Simulation summary

Q: What does r²SCAN+rVV10 give for RbCaBiCl6 [#163]?
A: The ΔEf is -2.0 eV atom⁻¹.

Task: estimate the the Boltzmann equation for a metal (on r²SCAN's electron-phonon coupling, with PBEsol's spin-orbit correction) result for CsCl-type TaW (spin-orbit: if heavy).
Answer: resistivity due to electron-phonon scattering at room temperature 7.19 uOhm cm, electrical resistivity due to phonon scattering at room temperature in the direction of highest conductivity (r²SCAN plus any spin-orbit coupling correction) 7.19 uOhm cm, maximum-to-minimum directional resistivity ratio from r2SCAN with any spin-orbit coupling correction 1.00, electron mean free path λ at room temperature (r2SCAN, with any SOC correction) 10.2 nm, electron Drude lifetime τD at room temperature from r2SCAN, with spin–orbit correction if any 11.0 fs and r2SCAN square-wire resistivity ρ (w = 8 nm, T = 300 K, any SOC correction included) 16.3 uOhm cm

Q: What does r²SCAN+U give for SrLaMnNbO6 [#7]?
A: The bandgap pressure coefficient αP is -48.3 meV/GPa, the computed band gap volume deformation potential is 7.08 eV, the computed volume deformation potential of the minimum direct band gap is 7.06 eV, the fractional change in magnetic moment per fractional change in volume is 0.10 and the bulk modulus (K) is 147 GPa.

Task: estimate the DFT-PBEsol result for a (110) film of Ba2SrZn (≈8 Å thick, Ba → Ca substitution at the outermost Ba sites).
Answer: work function 2.7 eV

Task: estimate the DFT (LDA) result for paraguanajuatite (bismuth selenide).
Answer: C33 52.5 GPa, C44 31.2 GPa and C66 33.6 GPa

Q: What does DFT-r2SCAN give for TiNbSn4 [#140]?
A: The magnitude of CQ(Nb) is 38.7 MHz, the maximum niobium nuclear quadrupole resonance (NQR) frequency is 6.45 MHz, the EFG Vzz (Sn) is -23.1 ×10²¹ V/m² and the ηQ(Sn) is 0.40.

Task: estimate the DFT-r2SCAN result for LiAcIr2Ga2 [#164].
Answer: hyperbolic window width 0.00 eV and mean interband ε″ (800–2500 nm) 34

Q: What does r²SCAN with HSE06 band edges give for magnesium at the gallium position in cuspidine-type Pr4Ga2O9 (on the 4e position, fractional coordinates 0.15, 0.19, 0.62) (remark: further charges may be stable)?
A: The ZPL of the conduction-band-to-defect transition (initial charge state 0) is 3.92 eV, the relaxation energy for electron capture in charge state 0 is 1.25 eV, the mean phonon energy of the q → q − 1 electron-capture transition with q = 0 is 50 meV, the lower bound on the HR factor for electron capture at charge 0 is 25.1, the classical electron capture barrier for charge state 0 is 1.43 eV and the Eem (radiative e⁻ capture, initial charge 0) is 2.67 eV.

Task: estimate the HSE06 + spin-orbit coupling result for the interface of Si0.0625Ge0.9375 with GaAs on a (110) GaAs substrate.
Answer: valence band lineup (Si0.0625Ge0.9375 measured from GaAs) 0.537 eV, computed Eg(Si0.0625Ge0.9375) 0.736 eV and computed Eg(GaAs) 1.304 eV

Task: estimate the HSEsol result for Mg8Hg8Zn16Se31S [Cm].
Answer: computed VBM–CBM gap 1.9 eV

Task: estimate the MACE-MPA-0+D3(BJ) (machine-learned potential) result for RbCaSbI6 [#149] (remark: without LO-TO splitting).
Answer: highest phonon wavenumber at q = 0 (without LO–TO splitting) 184 1/cm

Task: estimate the r²SCAN+U result for K2AgCeBr6 [#14].
Answer: saturation magnetisation μ_0M_s 0.035 T